Simulation summary

- CuSbTe (space group Cmcm): rev-vdW-DF2 volume of the conventional unit cell (Z = 4) 310.4 Å³
- La2FeAlO6 (space group C2/m): PBE volume of the conventional unit cell 238.0 Å³, number of atoms in the cell 20
- orthorhombic perovskite SmRhO3: MACE-MPA-0+D3(BJ) (machine-learned potential) volume of the conventional unit cell 240.8 Å³, number of formula units Z 4
- MnSnS2 (space group Pmn21): r2SCAN+rVV10 volume of the conventional unit cell (80 atoms) 1858 Å³, volume per atom 23.22 Å³
- vacancy-ordered double perovskite Cs2PtCl6: r2SCAN volume of the conventional unit cell (36 atoms) 1098 Å³
- LiS (space group P63/mmc): r2SCAN+rVV10 volume of the conventional unit cell 129.0 Å³, number of atoms in the cell 8, volume per atom 16.13 Å³
- Bi (space group Im-3m): r2SCAN volume of the conventional unit cell (2 atoms) 62.21 Å³
- KMnF6 (space group R-3m): SevenNet-0 (machine-learned potential) volume of the conventional unit cell (hexagonal axes) 358.7 Å³, number of formula units Z 3
- CaTi2S4 (space group C2/m): GFN1-xTB (tight binding) (remark: doubtful: it relaxed to a cell whose proportions differ from the given one's by over 8%) volume of the conventional unit cell (Z = 2) 227.7 Å³, volume per atom 16.27 Å³
- Cs4Na3LiSi2O8 (space group P1): PBE volume of the conventional unit cell 328.6 Å³, number of atoms in the cell 18, volume per atom 18.25 Å³
- Bi5Si3 (space group Pm-3m): PET-OMat-S (machine-learned potential) volume of the conventional unit cell 225.7 Å³, number of atoms in the cell 8, volume per atom 28.22 Å³
- Mg2SiGeO6 (space group C2/m): vdW-DF-C09 volume of the conventional unit cell 176.7 Å³, number of atoms in the cell 20